Calculated properties

crystal & space group & functional & result \\
\hline
Fe17Pr2C3 & R-3m, rhombohedral & DFT-r2SCAN & praseodymium 5d density of states at the Fermi energy per eV per praseodymium atom 0.47; iron 3d density of states at the Fermi energy per eV per iron atom 0.36; carbon 2p density of states at the Fermi energy per eV per carbon atom 0.51 \\
Sn3CoCa & I4mm, tetragonal & DFT-r2SCAN & calcium 3d density of states at the Fermi energy per eV per calcium atom 0.21; cobalt 3d density of states at the Fermi energy per eV per cobalt atom 0.79; tin 5s density of states at the Fermi energy per eV per tin atom 0.069; tin 5p density of states at the Fermi energy per eV per tin atom 0.28 \\
In2Pd4Sr & I4/mcm, tetragonal & DFT-r2SCAN & strontium 4d density of states at the Fermi energy per eV per strontium atom 0.28; palladium 4d density of states at the Fermi energy per eV per palladium atom 0.23; indium 5s density of states at the Fermi energy per eV per indium atom 0.086; indium 5p density of states at the Fermi energy per eV per indium atom 0.58 \\
Au4Sc & I4/m, tetragonal & DFT-r2SCAN & scandium 3d density of states at the Fermi energy per eV per scandium atom 0.62; gold 5d density of states at the Fermi energy per eV per gold atom 0.048 \\
Al2CuPdIr2Ti2 & P-4m2, tetragonal & DFT-r2SCAN & titanium 3d density of states at the Fermi energy per eV per titanium atom 1.16; iridium 5d density of states at the Fermi energy per eV per iridium atom 0.43; palladium 4d density of states at the Fermi energy per eV per palladium atom 0.48; copper 3d density of states at the Fermi energy per eV per copper atom 0.28; aluminum 3p density of states at the Fermi energy per eV per aluminum atom 0.37 \\
PtRhNi6 & P4/mmm, tetragonal & DFT-r2SCAN & nickel 3d density of states at the Fermi energy per eV per nickel atom 1.21; rhodium 4d density of states at the Fermi energy per eV per rhodium atom 0.81; platinum 5d density of states at the Fermi energy per eV per platinum atom 0.58 \\
U2BiN2 & I4/mmm, tetragonal & DFT-r2SCAN & bismuth 6s density of states at the Fermi energy per eV per bismuth atom 0.006; bismuth 6p density of states at the Fermi energy per eV per bismuth atom 0.33; uranium 6d density of states at the Fermi energy per eV per uranium atom 0.13; uranium 5f density of states at the Fermi energy per eV per uranium atom 1.12; nitrogen 2p density of states at the Fermi energy per eV per nitrogen atom 0.026 \\
AlAg8Mg2 & Immm, orthorhombic & DFT-r2SCAN & silver 4d density of states at the Fermi energy per eV per silver atom 0.035; aluminum 3p density of states at the Fermi energy per eV per aluminum atom 0.54 \\
CsCrH3 & P63/mmc & DFT-r2SCAN & chromium 3d density of states at the Fermi energy per eV per chromium atom 0.18; hydrogen 1s density of states at the Fermi energy per eV per hydrogen atom 0.036 \\
Cu2Ca2SrSi2 & R-3m, rhombohedral & DFT-r2SCAN & strontium 4d density of states at the Fermi energy per eV per strontium atom 0.24; calcium 3d density of states at the Fermi energy per eV per calcium atom 0.38; copper 3d density of states at the Fermi energy per eV per copper atom 0.11; silicon 3p density of states at the Fermi energy per eV per silicon atom 0.36 \\
Sn8Co7 & P2/m, monoclinic & DFT-r2SCAN & cobalt 3d density of states at the Fermi energy per eV per cobalt atom 0.48; tin 5s density of states at the Fermi energy per eV per tin atom 0.030; tin 5p density of states at the Fermi energy per eV per tin atom 0.20 \\
PdNbZrHf & P4mm, tetragonal & DFT-r2SCAN & hafnium 5d density of states at the Fermi energy per eV per hafnium atom 0.66; zirconium 4d density of states at the Fermi energy per eV per zirconium atom 0.72; niobium 4d density of states at the Fermi energy per eV per niobium atom 1.14; palladium 4d density of states at the Fermi energy per eV per palladium atom 0.17 \\